orthorhombic Nb2TiSb [Ama2] by r2SCAN -> unscreened plasma energy of free electrons 3.07 eV, lowest plasmon 19.59 eV, sunlight absorbed by an opaque piece 41 %, daylight through a 10 nm film 18 %, width of hyperbolic range 0.00 eV, mean interband ε2 from 800 to 2500 nm 41
tetragonal AuPt4La2P3 [P-4m2] by r2SCAN -> unscreened plasma energy of free electrons 3.64 eV, least unscreened plasma energy over polarisations 2.62 eV, lowest plasmon 13.69 eV, sunlight absorbed by an opaque piece 49 %, daylight through a 10 nm film 26 %, width of hyperbolic range 0.00 eV
tetragonal SnLaSb2 [P4/mmm] by r²SCAN+rVV10 -> unscreened plasma energy of free electrons 6.90 eV, least unscreened plasma energy over polarisations 6.07 eV, lowest plasmon 14.20 eV, plasmonic quality −ε1/ε2 at 633 nm 0.52, sunlight absorbed by an opaque piece 27 %, daylight through a 10 nm film 22 %
tetragonal CuPd5P [P4/mmm] by r2SCAN -> unscreened plasma energy of free electrons 5.15 eV, plasmonic quality −ε1/ε2 at 633 nm 0.28, sunlight absorbed by an opaque piece 37 %, daylight through a 10 nm film 27 %, width of hyperbolic range 0.00 eV, mean interband ε2 from 800 to 2500 nm 36